Calculated properties

According to r²SCAN, β-manganese monoselenide has a ρ of 4.46 g/cc, a formation energy ΔEcp relative to the most competing phases of -204 meV per atom and an energy of cohesion of 3.82 eV per atom. When MnSe (cubic, Fm-3m) is measured, the density is 5.45 g/cm³ (298 K). When MnSe (α, Fm-3m) is measured, the cohesive energy is 697.9 kJ/mol (0 K, mass spectrometry).
At the r²SCAN level, Co3Be2P in P-3m1 shows a ρ of 7.00 g/cc, a formation energy ΔEcp relative to the most competing phases of 5 meV per atom, an energy of cohesion of 4.58 eV per atom and a density of states at the Fermi level of 0.30 per eV per atom.
According to scattering in proportion to the density of states in r2SCAN with spin-orbit coupling, AlSnTe in R-3m (temperature: 600, doping: 20) has a Seebeck coefficient at 600 K and an electron concentration of 10²⁰ cm⁻³ with a scattering rate proportional to the density of states of -55 μV K⁻¹ and a S (p = 10²⁰ cm⁻³, T = 600 K, τ⁻¹ ∝ DOS) of 31 μV K⁻¹.
According to GGA-PBE, Ag2MnTe2 in Ibam has a ρ of 7.50 g/cc, a formation energy ΔEcp relative to the most competing phases of 18 meV per atom, an energy of cohesion of 2.86 eV per atom and a density of states at the Fermi level of 0.10 per eV per atom.
According to GGA-PBEsol, Cd2HgS3 in P3m1 (+2% biaxial strain in the (0001) plane, other dimensions held) has a directionally averaged hole effective mass (harmonic mean) of 0.124 mₑ, an E_strain of 7.877 meV per atom and a ⟨σ∥⟩ (tension positive) of 2.601 GPa.
At the rev-vdW-DF2 level, PaTe3 in P21/m shows a mean atomic volume of 32 A^3/atom.
According to GGA-PBEsol, cubic zinc monosulfide (under uniaxial strain of -1.5% in the [111] direction) (remark: doubtful) has a σ (uniaxial, tension positive) of -1.961 GPa.
At the r2SCAN+rVV10 level, Cs3FeSe3 in P-1 shows a total magnetic moment per atom of 0.0 μ_B/atom.